Computed values

According to r²SCAN+U+rVV10, MnBr3 in P-1 has a volume of the conventional unit cell (Z = 2) of 221.2 Å³.
At the r²SCAN level, BaSb2B4O12 in C2/c shows a volume of the conventional unit cell of 897.6 Å³, a number of formula units Z of 4 and a volume per atom of 11.81 Å³.
According to PET-OMAD-S (machine-learned potential), LiCu2Ge in Fm-3m has a volume of the conventional unit cell (16 atoms) of 195.5 Å³.
At the PBEsol level, Co4PtFe in Pmm2 shows a volume of the conventional unit cell of 68.90 Å³ and a number of formula units Z of 1.
According to r²SCAN, ordered Ta0.5Nb0.5WSi4 in P-1 has a volume of the conventional unit cell (12 atoms) of 167.6 Å³ and a volume per atom of 13.97 Å³.
At the PBEsol level, GaScInN3 in P2/m shows a volume of the conventional unit cell (12 atoms) of 133.7 Å³.
According to r²SCAN+rVV10, Hf4BN3 in Pm-3m has a volume of the conventional unit cell (Z = 1) of 96.16 Å³.
According to r²SCAN, La4RhAg2In in R-3m has a volume of the conventional unit cell (hexagonal axes, Z = 3) of 650.0 Å³ and a volume per atom of 27.08 Å³.
At the r²SCAN level, ZrTa in P4/nmm shows a volume of the conventional unit cell (Z = 2) of 82.32 Å³.
At the optPBE-vdW level, LaAuO2 in R-3m shows a volume of the conventional unit cell (hexagonal axes) of 237.7 Å³ and a number of atoms in the cell of 12.
At the r²SCAN+rVV10 level, ScMg3TiSb4 in P3 shows a volume of the conventional unit cell of 1842 Å³ and a number of atoms in the cell of 72.
At the r²SCAN+rVV10 level, BaSn2Cl6 in P-31m shows a volume of the conventional unit cell (9 atoms) of 297.8 Å³.